First-principles data

Al6C3N2 [R-3m], Cu-on-Al substitution (next to 3 C), 16.7% Cu-doped by BLYP+U => computed gap between filled and empty levels 0.000 eV
α-cristobalite BeF2 [P41212], O substituting for F, 1 in 16 by GW (G0W0 from r2SCAN) => computed gap between filled and empty levels 7.253 eV
AcBi2KLi2 [P-3m1], Cd-on-Li substitution, on 1 of 8 sublattice sites by r2SCAN+D3(BJ)+SOC => computed gap between filled and empty levels 0.000 eV